DFT results

Task: estimate the MACE-MPA-0 (machine-learned potential) result for ZrVCN (P4/mmm).
Answer: unit cell volume 43.36 Å³ and number of atoms in the cell 4

Task: estimate the r²SCAN+rVV10 result for trigonal TlPbYBr6 (P-31c, #163).
Answer: unit cell volume 664.7 Å³ and number of formula units Z 2